| compound | symmetry | theory | result |
|---|---|---|---|
| Mn<sub>2</sub>CuMoO<sub>6</sub> | #146 | DFT (PBEsol) | unit cell volume (hexagonal axes) 304.0 Å³; number of formula units Z 3; volume per atom 10.13 Å³ |
| ZrFe<sub>2</sub>Ge<sub>2</sub> | #139 | DFT (r2SCAN) | volume of the unit cell 153.9 Å³; number of formula units Z 2 |
| MoAg | #51 | DFT (PBEsol) | volume of the unit cell 63.07 Å³; number of formula units Z 2 |
| NaCl-type ScS | - | DFT-LDA | unit-cell volume (8 atoms) 133.3 Å³; volume per atom 16.66 Å³ |